DFT results

According to r²SCAN, In3Ga3NAs5 [Pmm2] has a minimum optical phonon frequency ω_min at the Γ point (imaginary modes negative) of -115.6 cm-1. At the r²SCAN level, 2H-LiNbS2 (at a temperature of 300 K) shows a median phonon MFP for thermal transport of 32 nm, a median group velocity of heat-carrying phonons of 3.3 km/s and a median phonon lifetime (heat-carrying modes) of 12 ps. At the r²SCAN level, Mo3Cr5 [Cmmm] shows a ħω_p (intraband, unscreened) of 4.68 eV, a minimum principal-axis bare plasma energy ħω_p,min of 4.56 eV, a lowest plasmon excitation energy of 10.73 eV, a solar energy absorption of an opaque layer of 41 %, a luminous transmittance T_lum for a 10 nm thin film of 11 % and a spectral width of the hyperbolic regime of 0.00 eV. According to r²SCAN, defect chalcopyrite ZnGa2S4 [I-4] (at a temperature of 300 K) has a κL of 15 W m⁻¹ K⁻¹, a lattice thermal conductivity κ_pure of isotopically pure material of 16 W m⁻¹ K⁻¹, a polycrystalline lattice thermal conductivity (100 nm grain size) of 6.0 W m⁻¹ K⁻¹, a phonon thermal diffusivity of 8.7 mm²/s, a CV per unit volume of 1.76 MJ/(m³ K) and an anharmonic linewidth/frequency (heat-capacity-weighted, %) of 0.84. According to r²SCAN, Zr3AuIn2 [P4/mmm] has an imaginary part of the interband dielectric function at 0.5 eV of 56, an imaginary part of the interband dielectric function at 0.75 eV of 50, an imaginary part of the interband dielectric function at 1 eV of 38, an imaginary part of the interband dielectric function at 1.25 eV of 27, an imaginary part of the interband dielectric function at 1.5 eV of 18 and an imaginary part of the interband dielectric function at 2 eV of 14. According to B1WC, CrBr2 [Cmc21] (remark: not the ground state) has a largest local magnetic moment (spin contribution) of 3.731 μ_B. At the r²SCAN level, Pd2ZnIn4 [R-3m] shows a real permittivity ε′ at 633 nm of -17 and an ε″(633 nm) of 13. At the r²SCAN level, TiPdPtZn [I-4m2] shows an imaginary part of the interband dielectric function at 3 eV of 18 and an imaginary part of the interband dielectric function at 5 eV of 8.8. At the r²SCAN+rVV10 level, Na2LiTaSe4 [P-42m] shows an electric field gradient Vzz at Na of -1.00 ×10²¹ V/m², a Na-site field-gradient asymmetry parameter of 0.16, a size of the Na NMR quadrupolar coupling CQ of 2.52 MHz, a Na NQR frequency ν_NQR (highest line) of 1.27 MHz, an electric field gradient Vzz at Li of -0.044 ×10²¹ V/m² and a Li-site field-gradient asymmetry parameter of 0.00. At the r²SCAN with hybrid band edges level, the a-Y0.8Al0.2O1.5/GaN heterojunction (remark: a learned potential made the glass; this method failed a lab check: barrier for electrons) shows a conduction-band edge of Y0.8Al0.2O1.5 above that of GaN of 1.846 eV. According to r²SCAN+U, NiFeNbO4F2 [Pm] has an electron effective mass of 29.00 m₀. According to r²SCAN + SOC, mobile holes (h⁺) in BiScS3 [P21/m] (remark: The undoped crystal's own electrons and holes change the coefficient by 10 μV/K or more up to 10¹⁸ per cm³ at 900 K, and the second set's often at heavier doping and lower temperature too. Those values hang on the gap, and on giving electrons and holes the same relaxation time. r2SCAN usually makes a gap too narrow. HSE06 gives these bands a gap of 1.39 eV) has a Seebeck coefficient α for a doping density of 1e+18/cm³ at 300 K of 516 μV/K, a Seebeck coefficient α for a doping density of 1e+19/cm³ at 300 K of 320 μV/K, a Seebeck coefficient α for a doping density of 1e+20/cm³ at 300 K of 143 μV/K and a Seebeck coefficient α for a doping density of 1e+21/cm³ at 300 K of 23 μV/K.